Computed values

delta-niobium nitride by revPBE+D3 -> volume of the conventional unit cell (8 atoms) 83.12 Å³, volume per atom 10.39 Å³
PtNi2Ge4 (#166) by MACE-MPA-0 (machine-learned potential) -> volume of the conventional unit cell (hexagonal axes) 331.1 Å³, number of atoms in the cell 21, volume per atom 15.77 Å³
γ-Ir2Zn11 by r²SCAN -> volume of the conventional unit cell 733.7 Å³, number of formula units Z 4, volume per atom 14.11 Å³
In2Ga2SbN5 (#160) by GFN1-xTB (tight binding) -> volume of the conventional unit cell (hexagonal axes, 30 atoms) 451.7 Å³
CMo2 (#164) by LDA -> volume of the conventional unit cell 36.17 Å³, number of atoms in the cell 3, volume per atom 12.06 Å³
HfRuI6 (#162) by HSE06+D3 -> volume of the conventional unit cell (8 atoms) 303.5 Å³
zinc thiogallate (#227) by PBEsol -> volume of the conventional unit cell 1026 Å³, number of formula units Z 8
Ti5WO13 (#2) by HSE06 -> volume of the conventional unit cell 404.7 Å³, number of atoms in the cell 38, volume per atom 10.65 Å³
Ni5InSe8 (#216) by r²SCAN -> volume of the conventional unit cell (Z = 4) 1103 Å³
Mn5SiC (#63) by r²SCAN -> volume of the conventional unit cell (56 atoms) 625.5 Å³
In4As3Bi (#38) by PBEsol -> volume of the conventional unit cell 487.6 Å³, number of formula units Z 2
RhAs2 (P21/c) by r²SCAN -> volume of the conventional unit cell (Z = 4) 209.6 Å³, volume per atom 17.47 Å³
Li2MnSn (#225) by PBE -> volume of the conventional unit cell 265.3 Å³, number of atoms in the cell 16
TiCo3Ga2 (P-3m1) by r²SCAN -> volume of the conventional unit cell (12 atoms) 145.2 Å³
InGaPBi (#156) by WC -> volume of the conventional unit cell (Z = 1) 113.0 Å³, volume per atom 28.26 Å³
Ag2V3SeS6 (P-62m) by r²SCAN -> volume of the conventional unit cell (12 atoms) 206.9 Å³
PaAuIn (F-43m) by r²SCAN -> volume of the conventional unit cell 314.4 Å³, number of formula units Z 4
InGaAsP (Pmc21) by PBE -> volume of the conventional unit cell 199.9 Å³, number of atoms in the cell 8
PbGe (#119) by PET-OMat-S (machine-learned potential) -> volume of the conventional unit cell 105.2 Å³, number of formula units Z 2
PtAg2Cu (Cmmm) by PET-OMat-S (machine-learned potential) -> volume of the conventional unit cell (Z = 2) 126.1 Å³, volume per atom 15.77 Å³
Sr2BiRuO6 (#14) by r²SCAN -> volume of the conventional unit cell (20 atoms) 285.0 Å³, volume per atom 14.25 Å³
HoThAsS (#123) by r²SCAN -> volume of the conventional unit cell 95.64 Å³, number of atoms in the cell 4, volume per atom 23.91 Å³
K2CaCl4 (#12) by PBEsol -> volume of the conventional unit cell (Z = 2) 395.5 Å³
Sn5S2Te3 (Cm) by vdW-DF2 (remark: doubtful: it relaxed to a cell whose proportions differ from the given one's by over 8%) -> volume of the conventional unit cell 699.6 Å³, number of formula units Z 2